DFT results

r²SCAN gives La14Ru3Pt6 [P3m1] an E_hull of 20 meV/atom, an E_coh per atom of 5.49 eV/atom, a total density of states (TDOS) at EF of 0.89 per eV per atom, a band-structure Sommerfeld coefficient γ_band of 48.5 mJ/(mol K²), a ρ of 8.61 g/cm3 and a formation energy per atom including spin-orbit coupling of -0.775 eV/atom.
r²SCAN predicts that Cs4Tl2O [R-3m] has an E_hull of 2 meV/atom, an E_coh per atom of 1.99 eV/atom, a total density of states (TDOS) at EF of 0.36 per eV per atom, a band-structure Sommerfeld coefficient γ_band of 5.95 mJ/(mol K²), a ρ of 5.46 g/cm3 and a formation energy per atom including spin-orbit coupling of -0.639 eV/atom.